1. rock-salt SrO in Fm-3m: DFT (PBEsol) bulk modulus K 94 GPa [experiment: bulk modulus = 91 GPa (NaCl type, mean cation polyhedral modulus, equals crystal's by symmetry)]
2. B2 RuAl in Pm-3m: DFT (PBE) bulk modulus K 204 GPa [experiment: bulk modulus = 208 GPa]
3. NbP2 in C2/m: DFT (PBEsol) bulk modulus K 167 GPa
4. B2NP in Cm: PET-OMat-S+D3(BJ) (machine-learned potential) bulk modulus K 184 GPa
5. cubic BAs in F-43m, +0.8% uniaxial strain along [001]: DFT (PBEsol) bulk modulus K 138 GPa [experiment: unstrained BAs (cubic, F-43m): bulk modulus = 148 GPa]
6. CoAgAl3 in P3m1: MACE-MPA-0 (machine-learned potential) bulk modulus K 122 GPa
7. rocksalt RbF: r2SCAN meta-GGA bulk modulus K 30 GPa [experiment: bulk modulus = 26.2 GPa (rocksalt, 293 K)]
8. MoSi2-type Ti2Pd in I4/mmm: DFT (PBE) bulk modulus K 141 GPa
9. CdBeSSe in R3m: PET-OMAD-S (machine-learned potential) bulk modulus K 64 GPa
10. Na3LiAgCl3Br2 in Imm2: DFT (PBEsol) bulk modulus K 29 GPa
11. CeCo2Si2 in I4/mmm, no spin: r2SCAN meta-GGA bulk modulus K 146 GPa
12. A15 Ta3Au in Pm-3n: DFT (PBE) bulk modulus K 200 GPa